| Compound | Space group | Theory | Remark | Result |
|---|---|---|---|---|
| K2Cd2STeSe | Cm | r2SCAN | - | unit cell volume (14 atoms) 444.2 Å³ |
| ordered Mg₀.₆Hg₀.₄Se | #119 | HSE06 | - | unit cell volume 551.7 Å³; number of atoms in the cell 20 |
| Ca3 O4 V1 | #65 | PBEsol | not the ground state | unit cell volume (Z = 2) 196.9 Å³ |
| RbK2Cl3 | P-3m1 | r2SCAN | - | unit cell volume (Z = 1) 196.2 Å³ |
| Ge1 Se3 Sn3 Te1 | #38 | PBEsol | - | unit cell volume 421.8 Å³; number of atoms in the cell 16 |
| Al3 N4 Sc1 | #38 | SOGGA | - | unit cell volume 181.9 Å³; number of formula units Z 2 |
| Be19B2C9 | R3m | r2SCANh | - | unit cell volume (hexagonal axes) 603.0 Å³; number of atoms in the cell 90 |
| La2 O4 Zn1 | #62 | r2SCAN | - | unit cell volume 482.4 Å³; number of atoms in the cell 28 |